DFT results

monoclinic titanium vanadium carbide (Ti5VC3) (No. 12) was studied in r2SCAN meta-GGA (remark: the magnetic order is undecided), where its net magnetic moment equals 0.30 μB per formula unit.
D019 GaTi3 was studied in r2SCAN meta-GGA, where its net magnetic moment equals 0.00 μB per formula unit.
tetragonal titanium(IV) telluride (No. 139) was studied in rVV10 (remark: another spin order may be lower), where its net magnetic moment equals 1.34 μB per formula unit.
Within DFT (PBEsol), tetragonal Ta2CrCo intermetallic (No. 139) (remark: another spin order may be lower) is found to have a net magnetic moment of 1.03 μB per formula unit.
Within r2SCAN meta-GGA, orthorhombic CuAgSn intermetallic (No. 62) is found to have a net magnetic moment of 0.00 μB per formula unit.
Sr3Nb3Mo4S14F3 (P-6) was studied in r2SCAN meta-GGA, where its net magnetic moment equals 0.00 μB per formula unit.
Within r2SCAN meta-GGA, NbVB3 (Cmcm) is found to have a net magnetic moment of 0.00 μB per formula unit.
Na4CaCd3Zr2O10 (P-1) was studied in PBE0, where its net magnetic moment equals 0.00 μB per formula unit.
W3VTe8 (P-6m2) was studied in DFT-LDA (remark: another spin order may be lower), where its net magnetic moment equals 0.76 μB per formula unit.
Within r²SCAN+rVV10, KGe3Te4 (Cmmm) is found to have a net magnetic moment of 0.00 μB per formula unit.
Hf6ReZn5 (Cmmm) was studied in DFT (PBEsol), where its net magnetic moment equals 0.00 μB per formula unit.
Within DFT (PBEsol), tetragonal barium aluminum silicide (BaAl2Si2) (No. 139) is found to have a net magnetic moment of 0.00 μB per formula unit.